Computed values

Formula & Symmetry & Method & Result \\
\hline
ZnFe4F12 & C2/m & r2SCAN+U shifted to the HSE06 gap & static refractive index n(0) 1.58; optical dielectric constant 2.49; n(589 nm) 1.60; long-wavelength birefringence 0.063; birefringence at a wavelength of 589 nm 0.096; photon energy at which the direct absorption coefficient reaches 1 μm⁻¹ 1.61 eV \\
Rb3Ho2TmTe6 & C2/m & r2SCAN+rVV10 shifted to the HSE06 gap & static refractive index n(0) 2.46; optical dielectric constant 6.07; n(589 nm) 2.73; long-wavelength birefringence 0.145; birefringence at a wavelength of 589 nm 0.254; photon energy at which the direct absorption coefficient reaches 1 μm⁻¹ 2.98 eV \\
Sr2Bi2O5 & P21/c & r2SCAN shifted to the HSE06 gap & static refractive index n(0) 2.17; optical dielectric constant 4.71; n(589 nm) 2.26; long-wavelength birefringence 0.141; birefringence at a wavelength of 589 nm 0.185; ν$_d$ 16 \\
NaInPo$_2$ & I4/mcm & r2SCAN shifted to the HSE06 gap+SOC & static refractive index n(0) 3.52; optical dielectric constant 12.4; n(589 nm) 3.28; long-wavelength birefringence 0.636; birefringence at a wavelength of 589 nm 0.671; photon energy at which the direct absorption coefficient reaches 1 μm⁻¹ 0.88 eV \\
Tl2Sn2Si2O7 & P-3m1 & r2SCAN shifted to the HSE06 gap & static refractive index n(0) 2.08; optical dielectric constant 4.35; n(589 nm) 2.18; long-wavelength birefringence 0.086; birefringence at a wavelength of 589 nm 0.116; ν$_d$ 16 \\
BeGeAsP & Cc & r2SCAN shifted to the HSE06 gap & static refractive index n(0) 3.16; optical dielectric constant 9.97; n(589 nm) 3.55; long-wavelength birefringence 0.074; birefringence at a wavelength of 589 nm 0.131; photon energy at which the direct absorption coefficient reaches 1 μm⁻¹ 2.59 eV \\
CuPO3 & Pbcm & r2SCAN+rVV10 shifted to the HSE06 gap & static refractive index n(0) 1.76; optical dielectric constant 3.11; n(589 nm) 1.80; long-wavelength birefringence 0.107; birefringence at a wavelength of 589 nm 0.129; ν$_d$ 30 \\
La(BH$_4$)$_3$ & Fm$\bar{3}$c & r2SCAN shifted to the HSE06 gap & static refractive index n(0) 1.57; optical dielectric constant 2.48; n(589 nm) 1.60; ν$_d$ 34; photon energy at which the direct absorption coefficient reaches 1 μm⁻¹ 6.08 eV; calculated absorption edge offset above E$_g$ 0.00 eV \\
Cr$_2$V$_2$OF$_6$ & Fd$\bar{3}$m & r2SCAN+U shifted to the HSE06 gap & static refractive index n(0) 1.77; optical dielectric constant 3.13; n(589 nm) 1.86; photon energy at which the direct absorption coefficient reaches 1 μm⁻¹ 2.50 eV; calculated absorption edge offset above E$_g$ 0.34 eV; photon energy at which the direct absorption coefficient reaches 10 μm⁻¹ 3.10 eV \\
MgScGaO$_4$ & Imma & r2SCAN shifted to the HSE06 gap & static refractive index n(0) 1.86; optical dielectric constant 3.46; n(589 nm) 1.89; long-wavelength birefringence 0.028; birefringence at a wavelength of 589 nm 0.030; ν$_d$ 44 \\
SrAg2F11 & I4/mcm & r2SCAN shifted to the HSE06 gap & static refractive index n(0) 2.28; optical dielectric constant 5.21; n(589 nm) 1.98; long-wavelength birefringence 0.542; birefringence at a wavelength of 589 nm 0.230; photon energy at which the direct absorption coefficient reaches 1 μm⁻¹ 1.80 eV \\
C$_3$S$_2$Cl$_4$ & P2$_1$/c & r2SCAN+rVV10 shifted to the HSE06 gap & static refractive index n(0) 1.99; optical dielectric constant 3.97; n(589 nm) 2.10; long-wavelength birefringence 0.549; birefringence at a wavelength of 589 nm 0.655; photon energy at which the direct absorption coefficient reaches 1 μm⁻¹ 2.72 eV \\
MgCoSnF$_6$ & P312 & r2SCAN+U shifted to the HSE06 gap & static refractive index n(0) 1.61; optical dielectric constant 2.61; n(589 nm) 1.64; long-wavelength birefringence 0.004; birefringence at a wavelength of 589 nm 0.005; ν$_d$ 34 \\
Ca$_5$PoSe$_4$ & I4/m & r2SCAN shifted to the HSE06 gap+SOC & static refractive index n(0) 2.33; optical dielectric constant 5.43; n(589 nm) 2.48; long-wavelength birefringence 0.001; birefringence at a wavelength of 589 nm 0.003; photon energy at which the direct absorption coefficient reaches 1 μm⁻¹ 2.86 eV \\
KGaPH & P3m1 & r2SCAN shifted to the HSE06 gap & static refractive index n(0) 2.41; optical dielectric constant 5.81; n(589 nm) 2.61; long-wavelength birefringence 0.342; birefringence at a wavelength of 589 nm 0.461; ν$_d$ 8.2 \\
Cr$_4$Zr$_3$NbF$_{24}$ & Pm & r2SCAN+U shifted to the HSE06 gap & static refractive index n(0) 1.48; optical dielectric constant 2.19; n(589 nm) 1.51; long-wavelength birefringence 0.031; birefringence at a wavelength of 589 nm 0.048; photon energy at which the direct absorption coefficient reaches 1 μm⁻¹ 2.98 eV \\
K$_2$Cd$_2$TeO$_6$ & C2/m & r2SCAN shifted to the HSE06 gap & static refractive index n(0) 1.79; optical dielectric constant 3.21; n(589 nm) 1.82; long-wavelength birefringence 0.072; birefringence at a wavelength of 589 nm 0.080; ν$_d$ 34 \\
BaOsF6 & R-3 & r2SCAN shifted to the HSE06 gap & static refractive index n(0) 1.65; optical dielectric constant 2.72; n(589 nm) 1.72; long-wavelength birefringence 0.035; birefringence at a wavelength of 589 nm 0.029; photon energy at which the direct absorption coefficient reaches 1 μm⁻¹ 2.30 eV \\
Sr$_2$As$_6$O$_{11}$ & P1 & r2SCAN shifted to the HSE06 gap & static refractive index n(0) 1.92; optical dielectric constant 3.69; n(589 nm) 1.97; long-wavelength birefringence 0.098; birefringence at a wavelength of 589 nm 0.108; ν$_d$ 28 \\
C15H10ClN3O5 & P-1 & r2SCAN+rVV10 shifted to the HSE06 gap & static refractive index n(0) 1.91; optical dielectric constant 3.64; n(589 nm) 2.08; long-wavelength birefringence 0.634; birefringence at a wavelength of 589 nm 0.793; photon energy at which the direct absorption coefficient reaches 1 μm⁻¹ 2.12 eV \\
Sr$_2$ZrTiO$_6$ & Fm$\bar{3}$m & r2SCAN shifted to the HSE06 gap & static refractive index n(0) 2.08; optical dielectric constant 4.34; n(589 nm) 2.14; ν$_d$ 27; photon energy at which the direct absorption coefficient reaches 1 μm⁻¹ 4.38 eV; calculated absorption edge offset above E$_g$ 0.39 eV \\
ZrNbO$_4$F & P222$_1$ & r2SCAN shifted to the HSE06 gap & static refractive index n(0) 2.01; optical dielectric constant 4.05; n(589 nm) 2.06; long-wavelength birefringence 0.128; birefringence at a wavelength of 589 nm 0.143; ν$_d$ 32 \\
LuSI & Pmmn & r2SCAN+rVV10 shifted to the HSE06 gap & static refractive index n(0) 2.21; optical dielectric constant 4.87; n(589 nm) 2.31; long-wavelength birefringence 0.095; birefringence at a wavelength of 589 nm 0.120; ν$_d$ 16 \\
LuWO$_4$ & I4$_1$/a & r2SCAN+U shifted to the HSE06 gap & static refractive index n(0) 2.22; optical dielectric constant 4.91; n(589 nm) 2.28; long-wavelength birefringence 0.060; birefringence at a wavelength of 589 nm 0.139; photon energy at which the direct absorption coefficient reaches 1 μm⁻¹ 1.89 eV \\